formula	symmetry	case	functional	result
NaCaAl4	F-43m, #216	-	r²SCAN	flat-surface solar absorptance 29 %; Q_LSP (−ε′/ε″) at 633 nm 0.93; reflectance (633 nm) 69 %; luminous transmittance in daylight (10 nm film) 34 %; reflectance difference between polarizations at 633 nm 0 points; ω_p,mid/ω_p,max (principal values) 1
NbFeB3	Cmcm	wavelength: 450, thickness: 10	GGA-PBEsol	flat-surface solar absorptance 42 %; luminous transmittance in daylight (10 nm film) 17 %; energy width of the hyperbolic regime 0.00 eV; reflectance difference between polarizations at 450 nm 6 points
PbTaSe2	P-6m2	-	r²SCAN	flat-surface solar absorptance 53 %; Q_LSP (−ε′/ε″) at 633 nm 0.00; reflectance (633 nm) 37 %
K2BaMgPt	P4/nmm, #129	-	r²SCAN	flat-surface solar absorptance 43 %; Q_LSP (−ε′/ε″) at 633 nm 0.88; reflectance (633 nm) 54 %; luminous transmittance in daylight (10 nm film) 69 %; reflectance difference between polarizations at 633 nm 12 points; ⟨ε_2^inter⟩ (λ = 800–2500 nm) 15.6
Sr3Cu3Zn	R3m, #160	-	r²SCAN	flat-surface solar absorptance 32 %; Q_LSP (−ε′/ε″) at 555 nm 1.22; reflectance (555 nm) 62 %; luminous transmittance in daylight (10 nm film) 52 %; reflectance difference between polarizations at 555 nm 35 points; ω_p,mid/ω_p,max (principal values) 1
LuAlB4	Cmmm	-	r²SCAN	flat-surface solar absorptance 46 %; Q_LSP (−ε′/ε″) at 633 nm 0.01; reflectance (633 nm) 51 %
Li2PtGe	F-43m, #216	-	r²SCAN	flat-surface solar absorptance 22 %; Q_LSP (−ε′/ε″) at 633 nm 3.87; reflectance (633 nm) 88 %; luminous transmittance in daylight (10 nm film) 63 %; reflectance difference between polarizations at 633 nm 0 points; ⟨ε_2^inter⟩ (λ = 800–2500 nm) 17.2